First-principles data

Within HSE06 hybrid DFT, BiCrS2 (C2/m) is found to have a magnetic moment of 0.00 μB per formula unit.
BBeCu5F16Li (P-1) was studied in r2SCAN+rVV10 (remark: the magnetic order is undecided), where its magnetic moment equals 1.00 μB per formula unit.
AsCV2 MAX phase was studied in r2SCAN meta-GGA, where its magnetic moment per formula unit equals 0.00 μB.
WAlB (Cmcm) was studied in r2SCAN meta-GGA, where its net magnetic moment equals 0.00 μB/formula unit.
Within r2SCAN meta-GGA, sodalite-type Al6Cd4O12Te is found to have a net moment per formula unit of 0.00 μB.
orthorhombic BiSbSe3 (Pnma) was studied in r2SCAN+rVV10, where its total magnetic moment equals 0.00 μB/formula unit.
Within HSE06 hybrid DFT, GaGeHSr (P3m1) is found to have a net moment per formula unit of 0.00 μB.
Within r2SCAN meta-GGA, Mn2Fe2BSb2 (I4/m) is found to have a total magnetization per formula unit of 10.67 Bohr magnetons.
Within r2SCAN meta-GGA, Al9Ru16Ta7 (Fm-3m) is found to have a total magnetic moment of 0.00 μB/formula unit.
Within r2SCAN+rVV10, Cs2PtI2Cl4 (I4/mmm) is found to have a total magnetic moment per formula unit of 0.00 μB.
CsCl-type BiTh was studied in DFT (PBE), where its total magnetic moment equals 0.00 μB per formula unit.
B2FeMn4Si (I4/mcm) was studied in r2SCAN meta-GGA, where its magnetic moment equals 11.17 μB/formula unit.
Within r2SCAN meta-GGA, MoNb3 (P4/mmm) is found to have a magnetic moment of 0.00 μB per formula unit.
Within r2SCAN meta-GGA, Ge2Nb3Te5 (Pm-3m) (remark: the magnetic order is undecided) is found to have a total spin moment of 2.0 μB per formula unit.
Within r2SCAN meta-GGA, BaN2Ta (P4/nmm) is found to have a total magnetic moment of 0.43 μB per formula unit.
Within DFT (PBE), NbFe6Ge6 (P6/mmm) (remark: other calculations of this phase find no net moment) is found to have a total spin moment of 11.79 μB/formula unit.
Within HSE06 hybrid DFT, O7Tb2Ti2 (Fd-3m) (remark: 4f moments left out) is found to have a magnetic moment of 0.00 μB/formula unit.
PdPtTa (Ama2) was studied in r2SCAN meta-GGA, where its net moment per formula unit equals 0.00 μB.
CoZn (Pm-3m) was studied in DFT-LDA, where its net magnetic moment equals 0.56 μB/formula unit.
Within r2SCAN meta-GGA, LiO6TaTe (P-31c) is found to have a net moment of 0.00 μB/formula unit.
Cr3VO6 (R-3) was studied in r2SCAN+U, where its total spin moment per formula unit equals 0.00 μB.
Ba3GaSbO7 (I4mm) was studied in HSE06 hybrid DFT, where its total magnetic moment equals 0.00 μB per formula unit.
FeNa2O4 (Fd-3m) was studied in DFT (PBE), where its magnetic moment equals 0.00 μB per formula unit.
FeSn3 (Cmce) was studied in r2SCAN meta-GGA, where its net moment equals 2.25 μB/formula unit.
HfMo2O8V (C222) was studied in DFT (PBEsol) (remark: not the ground state; doubtful: the cell isn't fully relaxed), where its net magnetic moment equals 2.33 μB per formula unit.
Cl2Cu (P2_1/c) was studied in optPBE-vdW (remark: other calculations of this phase find no net moment), where its total magnetization per formula unit equals 1.00 Bohr magnetons.
alpha-Ga2O3 was studied in DFT (PBE), where its net magnetic moment equals 0.00 μB per formula unit.
Within r2SCAN+rVV10, Cl2MoO (C2/m) (remark: the magnetic order is undecided) is found to have a net magnetic moment of 0.00 μB per formula unit.
Fe2LaO6Ru (R3) was studied in DFT-LDA (remark: doubtful; another spin order may be lower), where its total magnetic moment equals 0.99 μB per formula unit.
HfO3Rb2 (Cmcm) was studied in r2SCAN+rVV10, where its total spin moment equals 0.00 μB per formula unit.
CaN3Re (C2/c) was studied in r2SCAN meta-GGA, where its net moment per formula unit equals 0.00 μB.
VPS3 (R-3) was studied in r2SCAN+rVV10, where its net moment equals 0.00 μB/formula unit.